Mo1 Nb1 P3 Ta1 in P3m1, trigonal / optB86b-vdW / density of states within about 0.4 eV of the Fermi level 0.364 states/eV per atom
Al6 Ba1 Pt1 in P4/mmm, tetragonal, neutral native platinum interstitial, 32-atom simulation cell / M06-SX / density of states within about 0.4 eV of the Fermi level 0.214 states/eV per atom
Al1 Pd1 Sr2 in R3m, rhombohedral / r²SCAN / density of states within about 0.4 eV of the Fermi level 0.840 states/eV per atom
Ga2 Hg1 Ni3 in P4/mmm, tetragonal / LDA / density of states within about 0.4 eV of the Fermi level 0.490 states/eV per atom
Bi1 Ca1 Pd3 in Imma, orthorhombic, neutral bismuth-on-calcium antisite, 30-atom simulation cell / r2SCAN+SOC / density of states within about 0.4 eV of the Fermi level 0.441 states/eV per atom
Nb1 Pt6 Sn1 in P4/mmm, tetragonal / r2SCAN+D3(BJ)-ATM / density of states within about 0.4 eV of the Fermi level 0.570 states/eV per atom
C1 N2 Ti9 Zn3 in P-3m1, trigonal / GGA-PBEsol / density of states within about 0.4 eV of the Fermi level 0.649 states/eV per atom / energy of mixing from Ti3ZnN and Ti3ZnC in the Pm-3m structure -1.836 meV/atom
Mo2 O4 Zn1 in Fd-3m, cubic / r²SCAN / density of states within about 0.4 eV of the Fermi level 0.493 states/eV per atom